First-principles data

formula; symmetry; functional; result
Ni2GaGe; P63/mmc; DFT-r2SCAN; unit cell volume (Z = 2) 102.7 Å³
ZrPd; Cmcm; DFT-PBE; unit cell volume (Z = 4) 154.1 Å³